Formula; Space group; System; Theory; Result
CuHg2GaTe4; Pmn2_1; temperature: 300; r2SCAN+rVV10; κL,c(300 K) from DFT (r2SCAN) + phonon BTE 1.03 W m⁻¹ K⁻¹
K3Ag2MnCl8; P-3m1; -; r2SCAN; average spin moment ms per Mn site including the moments it induces 3.99 μB
Sr4V4O11; Pm; -; HSE06; calculated smallest valence-to-conduction band separation at the same k-point 1.60 eV
TaW4C5; R3m; -; r2SCAN; "crystal density 15.32 g/cm^3; energy above the lowest-energy combination of other phases 85 meV atom⁻¹; E_coh 7.98 eV/atom; DOS at EF 0.37 per eV per atom"
K7ZrP4; Pmn2_1; -; r2SCAN+rVV10; net magnetization 0.08 μB/atom
C7H6N4Zn; C2/c; -; r2SCAN+rVV10 and r2SCAN; effective longitudinal optical phonon frequency 40 meV
NdAgSn; P6_3mc; -; r2SCAN; "Nd 5d contribution to N(EF) in states per eV per Nd atom 0.26; Ag 4d contribution to N(EF) in states per eV per Ag atom 0.023; Sn 5s contribution to N(EF) in states per eV per Sn atom 0.002; Sn 5p contribution to N(EF) in states per eV per Sn atom 0.072"
MgTi2In3; P4/mmm; -; r2SCAN; Fermi-level density of states 0.50 per eV per atom